First-principles data

DFT (PBEsol) gives the barium tin fluoride BaSnF₆ in Fm3̄m, #225 a lowest zone-center optical phonon frequency (negative if imaginary) of 13.29 cm^-1, an orientationally averaged electronic relative permittivity εr,∞ of 1.889, a polarization-averaged long-wavelength refractive index of 1.375 and a refractive index difference ne − no of 0.000.
r2SCAN+rVV10 predicts that Ga2 Mg1 Se2 Te2 in C2, #5 has a formation energy from the elements of -0.74 eV per atom.
r2SCAN+rVV10 gives realgar (As₄S₄) in P2₁/c, #14 a formation energy from the elements of -0.14 eV per atom. When it is measured, the formation enthalpy is -30.9 kJ/mol for AsS (realgar, 298.15 K).
HSE06 hybrid DFT gives NaTi2O2(AsO4) in C2/c a calculated band-gap energy of 4.27 eV.